{"compound": "BiLu2O2", "space_group": "I4/mmm", "method": "DFT (r2SCAN)", "unscreened free-carrier plasma energy ħω_p [eV]": 4.92, "minimum unscreened plasma energy over polarizations [eV]": 0.29, "energy of the lowest plasmon mode [eV]": 2.34, "transparency window width above the plasmon energy [eV]": 0.52, "total solar absorptance of an opaque surface [%]": 45}
{"compound": "Ga3Ni5Si2", "space_group": "Cmcm", "method": "DFT (r2SCAN)", "unscreened free-carrier plasma energy ħω_p [eV]": 4.71, "minimum unscreened plasma energy over polarizations [eV]": 3.45, "energy of the lowest plasmon mode [eV]": 17.86, "localised surface plasmon Q factor (−ε_1/ε_2) for 633 nm light": 0.03, "total solar absorptance of an opaque surface [%]": 43, "light transmittance τ_v of a 10 nm layer [%]": 34}
{"compound": "Pd5LaCaSi2", "space_group": "P4/mmm", "method": "DFT (r2SCAN)", "unscreened free-carrier plasma energy ħω_p [eV]": 3.99, "minimum unscreened plasma energy over polarizations [eV]": 3.46, "energy of the lowest plasmon mode [eV]": 12.48, "localised surface plasmon Q factor (−ε_1/ε_2) for 633 nm light": 0.19, "total solar absorptance of an opaque surface [%]": 42, "light transmittance τ_v of a 10 nm layer [%]": 25}
{"compound": "GaCu2", "space_group": "Pnma", "method": "DFT (r2SCAN)", "unscreened free-carrier plasma energy ħω_p [eV]": 8.43, "minimum unscreened plasma energy over polarizations [eV]": 8.26, "energy of the lowest plasmon mode [eV]": 16.10, "localised surface plasmon Q factor (−ε_1/ε_2) for 633 nm light": 0.99, "total solar absorptance of an opaque surface [%]": 23, "light transmittance τ_v of a 10 nm layer [%]": 28}
{"compound": "SnAgSrBa", "space_group": "F-43m", "method": "DFT (r2SCAN)", "unscreened free-carrier plasma energy ħω_p [eV]": 3.38, "energy of the lowest plasmon mode [eV]": 10.00, "total solar absorptance of an opaque surface [%]": 52, "light transmittance τ_v of a 10 nm layer [%]": 28, "avg. Im ε_inter for λ from 800 to 2500 nm": 10}
{"compound": "ScNbCr4", "space_group": "F-43m", "method": "DFT (r2SCAN)", "unscreened free-carrier plasma energy ħω_p [eV]": 1.96, "energy of the lowest plasmon mode [eV]": 9.59, "total solar absorptance of an opaque surface [%]": 38, "light transmittance τ_v of a 10 nm layer [%]": 14, "avg. Im ε_inter for λ from 800 to 2500 nm": 50}
{"compound": "Al4GaPd3Sr2", "space_group": "P-4m2", "method": "DFT (r2SCAN)", "unscreened free-carrier plasma energy ħω_p [eV]": 4.73, "minimum unscreened plasma energy over polarizations [eV]": 3.29, "energy of the lowest plasmon mode [eV]": 12.45, "localised surface plasmon Q factor (−ε_1/ε_2) for 633 nm light": 0.77, "total solar absorptance of an opaque surface [%]": 30, "light transmittance τ_v of a 10 nm layer [%]": 31}
{"compound": "PdSrP2", "space_group": "Cmcm", "method": "DFT (r2SCAN)", "unscreened free-carrier plasma energy ħω_p [eV]": 4.56, "minimum unscreened plasma energy over polarizations [eV]": 2.53, "energy of the lowest plasmon mode [eV]": 15.17, "localised surface plasmon Q factor (−ε_1/ε_2) for 633 nm light": 0.55, "total solar absorptance of an opaque surface [%]": 43}
{"compound": "BaIn2Al2", "space_group": "P4/nmm", "method": "DFT (r2SCAN)", "unscreened free-carrier plasma energy ħω_p [eV]": 3.89, "minimum unscreened plasma energy over polarizations [eV]": 1.87, "energy of the lowest plasmon mode [eV]": 11.16, "total solar absorptance of an opaque surface [%]": 39, "light transmittance τ_v of a 10 nm layer [%]": 14, "width of the hyperbolic region [eV]": 0.00}
{"compound": "Ag4Sc3La", "space_group": "P4/mmm", "method": "DFT (r2SCAN)", "unscreened free-carrier plasma energy ħω_p [eV]": 4.03, "minimum unscreened plasma energy over polarizations [eV]": 3.55, "energy of the lowest plasmon mode [eV]": 11.09, "localised surface plasmon Q factor (−ε_1/ε_2) for 633 nm light": 0.46, "total solar absorptance of an opaque surface [%]": 41, "light transmittance τ_v of a 10 nm layer [%]": 43}
{"compound": "Ga2In2Mg3", "space_group": "C2/m", "method": "DFT (r2SCAN)", "unscreened free-carrier plasma energy ħω_p [eV]": 6.69, "minimum unscreened plasma energy over polarizations [eV]": 5.01, "energy of the lowest plasmon mode [eV]": 12.01, "localised surface plasmon Q factor (−ε_1/ε_2) for 633 nm light": 1.5, "total solar absorptance of an opaque surface [%]": 16, "light transmittance τ_v of a 10 nm layer [%]": 13}
{"compound": "CrMnSr2O6", "space_group": "Fm-3m", "method": "r²SCAN+U", "unscreened free-carrier plasma energy ħω_p [eV]": 1.64, "energy of the lowest plasmon mode [eV]": 0.79, "transparency window width above the plasmon energy [eV]": 0.41, "total solar absorptance of an opaque surface [%]": 77, "light transmittance τ_v of a 10 nm layer [%]": 64, "avg. Im ε_inter for λ from 800 to 2500 nm": 1.7}